Q: What does MACE-MPA-0 (machine-learned potential) give for orthorhombic ZrTaSi$_{2}$ in #26?
A: The unit-cell volume (8 atoms) is 131.7 Å³.